We ran r²SCAN+U on the zinc nickel oxide ZnNi4O5 (space group C2/m, #12) (for T = 300 K) and found that its frequency below which heat is carried in 100 nm grains (50%) is 119 cm-1 and its frequency below which heat is carried in 100 nm grains (90%) is 281 cm-1.

When PrPdGa intermetallic (space group Pnma, #62) is calculated with DFT (r2SCAN), the mean Bader charge (Pr) is 1.45 e, the mean Bader charge (Pd) is -1.20 e and the mean Bader charge (Ga) is -0.25 e.

We ran DFT (r2SCAN) on the bismuth iridium oxide Bi5Ir2O12 (space group C2/m, #12) and found that its density is 9.79 g/cm³, its cohesive energy is 4.27 eV/atom and its states at Fermi level is 0.24 per eV per atom.

When FePSe (space group P2_1/c, #14) is calculated with DFT (r2SCAN), the elastic constant (C11) is 327 GPa, the elastic constant (C12) is 55.7 GPa, the elastic constant (C13) is 54.5 GPa, the elastic constant (C22) is 382 GPa, the elastic constant (C23) is 43.4 GPa and the elastic constant (C33) is 340 GPa.

When the zinc iron tantalum oxide Zn2FeTa2O8 (space group C2/c, #15) is calculated with r²SCAN+U, the bulk modulus is 146 GPa.

We ran hybrid DFT (HSE06) on the rubidium copper palladium fluoride Rb2CuPdF6 (space group I4/mmm, #139) and found that its calculated band gap is 3.22 eV.

We ran DFT (PBEsol) on CdGaSiN3 (space group Cc, #9) and found that its onset of strong absorption (10 per μm) is 3.501 eV, its reflectance at 589 nm is 19.55 %, its refractive index at 589 nm is 2.585, its extinction coefficient at 589 nm is 0.000, its refractive index at 193 nm is 2.548 and its extinction coefficient at 193 nm is 1.209.

We ran BEEF-vdW on a two-dimensional crystal of palladium tin selenide Pd5SnSe2 (space group I4/mmm, #139) (thickness 1 layer) and found that its cleavage energy is 0.26 J/m2.